r²SCAN predicts that monoclinic CuZnAuF6 in C2/c has a bulk modulus B0 of 66 GPa.

r²SCAN predicts that tetragonal Ni5Pd3 in P4/mmm has an atomic volume of 12 Å³/atom.

GGA-PBEsol gives tetragonal ordered Sc0.5Al0.5N in I4_1/amd ((001) in-plane biaxial strain of +1.5%) a calculated band gap Eg of 0.9 eV.

r²SCAN predicts that orthorhombic LaZn3As3 in Pnma has an EFG Vzz (La) of 6.57 ×10²¹ V/m², an electric field gradient asymmetry η at the lanthanum nucleus of 0.77, a La quadrupolar coupling constant CQ (absolute value) of 32.7 MHz and a highest pure quadrupole resonance frequency of lanthanum of 6.57 MHz.

r²SCAN predicts that orthorhombic CeRhZn in Pnma has an electron occupation of the 5d subshell per cerium atom of 2.6, a centre of gravity of the occupied Ce 5d states with respect to the Fermi energy of -2.48 eV, an electron occupation of the 4f subshell per cerium atom of 1.1, a centre of gravity of the occupied Ce 4f states with respect to the Fermi energy of -0.81 eV, an electron occupation of the 4d subshell per rhodium atom of 8.4 and a centre of gravity of the occupied Rh 4d states with respect to the Fermi energy of -2.64 eV.

r²SCAN gives monoclinic La2NiAgZn in P2_1/m an interband contribution to ε2 at 0.5 eV of 84, an interband contribution to ε2 at 0.75 eV of 55, an interband contribution to ε2 at 1 eV of 41, an interband contribution to ε2 at 1.25 eV of 29, an interband contribution to ε2 at 1.5 eV of 23 and an interband contribution to ε2 at 2 eV of 18.

r²SCAN predicts that monoclinic Cu2BS3 in Cc has a (ρλ)_max (worst transport axis) of 37.5 ×10⁻¹⁶ Ω m².

PET-OMat-S (machine-learned potential) predicts that α-AgGaO2 in R-3m (+2.25% shear strain between [1-100] and [11-20]) has a strain energy of 1.359 meV/atom and a shearing stress (τ) of 1.551 GPa.